rev-vdW-DF2 gives PtNbSe2Te2 in P3m1, #156 a unit cell volume of 147.8 Å³, a number of atoms in the cell of 6 and a volume per atom of 24.63 Å³.
PET-OMat-S (machine-learned potential) gives NiRuW2 in Pmm2, #25 a unit cell volume (4 atoms) of 57.07 Å³ and a volume per atom of 14.27 Å³.
DFT (LDA) gives ordered Si0.5Sn0.5 in P3m1, #156 a unit cell volume (6 atoms) of 157.0 Å³ and a volume per atom of 26.17 Å³.
DFT-r2SCAN gives Y4TeS5 in C2/m, #12 a unit cell volume of 554.4 Å³, a number of formula units Z of 2 and a volume per atom of 27.72 Å³.
SevenNet-0 (machine-learned potential) predicts that MnCoP4 in P2/m has a unit cell volume of 78.74 Å³, a number of formula units Z of 1 and a volume per atom of 13.12 Å³.
DFT-PBEsol gives Mo2Hf in Fd-3m, #227 a unit cell volume (Z = 8) of 420.2 Å³.
DFT-r2SCAN gives Ca3Al2P4 in C2/c a unit cell volume (36 atoms) of 799.6 Å³.
r2SCAN+rVV10 predicts that Sc4SbS2 in Cmcm, #63 has a unit cell volume of 566.2 Å³ and a number of atoms in the cell of 28.
DFT-r2SCAN predicts that Ta2Nb3Mo in Cmmm has a unit cell volume of 421.9 Å³ and a number of atoms in the cell of 24.
SevenNet-0 (machine-learned potential) predicts that PtPdSbI in P3m1, #156 has a unit cell volume (Z = 1) of 91.63 Å³ and a volume per atom of 22.91 Å³.
r2SCAN0 predicts that BeF2 in P42/m, #84 has a unit cell volume of 361.9 Å³ and a number of formula units Z of 8.
DFT-PBEsol gives Al6Pt4RhCu in I4/mmm, #139 a unit cell volume of 337.4 Å³ and a number of atoms in the cell of 24.